Simulation summary

* Ca2VO4 (space group Pbca): r2SCAN+U unit cell volume (Z = 4) 339.1 Å³, volume per atom 12.11 Å³
* ZrTi2S5Se (space group P3m1): LDA unit-cell volume (9 atoms) 171.0 Å³
* NaInTe2 (space group I4/mcm): GGA-PBE unit-cell volume (Z = 4) 525.5 Å³, volume per atom 32.85 Å³
* MgCdB4H16 (space group Cmm2): PET-OMat-S (machine-learned potential) unit cell volume 409.8 Å³, number of atoms in the cell 44
* Ni3MnO6 (space group R3): HSE unit-cell volume (hexagonal axes) 276.0 Å³, number of formula units Z 3
* Ta2V2CrOs3 (space group Pm): r²SCAN unit-cell volume 117.8 Å³, number of atoms in the cell 8
* Hf7AlN2 (space group Fm-3m): HSE volume of the unit cell (Z = 4) 709.5 Å³
* Sr2Rh3Ir2B4 (space group Fmmm): r²SCAN cell volume V (44 atoms) 631.4 Å³
* Co4Pt (space group Immm): EAM (force field) volume of the unit cell 117.6 Å³, number of formula units Z 2, volume per atom 11.76 Å³
* Ti3Nb2 (space group I4/mmm): r²SCAN unit-cell volume 177.6 Å³, number of atoms in the cell 10, volume per atom 17.76 Å³
* TlRhF6 (space group R-3): r2SCAN+SOC unit cell volume (hexagonal axes) 324.4 Å³, number of atoms in the cell 24
* ZnIr2S4 (space group Fd-3m): r²SCAN unit cell volume (Z = 8) 999.0 Å³, volume per atom 17.84 Å³
* K2In2O2TeS (space group Pmm2): r²SCAN unit cell volume 213.6 Å³, number of atoms in the cell 8
* NiTa4S8 (space group P-3m1): r2SCAN+rVV10 volume of the conventional unit cell (13 atoms) 232.6 Å³
* ScMn2SbO6 (space group R3): MACE-MPA-0 (machine-learned potential) (remark: not the ground state) conventional cell volume (hexagonal axes, 30 atoms) 370.0 Å³
* CNCl (cyanogen chloride) (space group Pmmn): r2SCAN+D4 unit cell volume 118.7 Å³, number of atoms in the cell 6
* Ta4CN (space group I-4m2): MS0 cell volume V (Z = 2) 160.6 Å³
* Sc2Co (space group I4/mcm): GGA-PBE unit cell volume 223.6 Å³, number of formula units Z 4
* Mn3Fe5As4 (space group P4mm): r²SCAN volume of the unit cell (Z = 1) 173.9 Å³
* Na8Fe5O10 (space group Cm): PBE+U unit cell volume 657.3 Å³, number of formula units Z 2
* Sc3AlN4 (space group Pmmm): GGA-PBE cell volume 86.81 Å³, number of formula units Z 1
* Ni2CuSn (space group Pmmn): r²SCAN unit cell volume (8 atoms) 103.7 Å³
* BaRh2AsP (space group I4mm): r²SCAN unit cell volume (10 atoms) 206.2 Å³
* Cs2SiS3 (space group C2/m): optB88-vdW unit cell volume (Z = 4) 789.2 Å³
* Cu5MoRe3Te16 (space group P-42m): r²SCAN volume of the conventional unit cell 780.8 Å³, number of formula units Z 1
* silver subfluoride (Ag2F): r2SCAN+rVV10 cell volume 43.50 Å³, number of formula units Z 1
* BaCo2O4 (space group Cmc2_1): HSE unit-cell volume 849.5 Å³, number of formula units Z 8, volume per atom 15.17 Å³
* BaTiN2 (space group P4/nmm): MS1 volume of the unit cell 128.5 Å³, number of atoms in the cell 8
* Sc3ReO (space group Pm-3m): r²SCAN cell volume V 80.35 Å³, number of atoms in the cell 5
* Sn (tin) (space group C2/m): BEEF-vdW volume of the conventional unit cell 487.1 Å³, number of atoms in the cell 12
* YAlF6 (space group P4/mmm): GGA-PBE unit cell volume (Z = 1) 133.0 Å³
* SiC (silicon carbide) (space group P-6m2): non-SCC DFTB (tight binding) cell volume V 23.26 Å³, number of formula units Z 1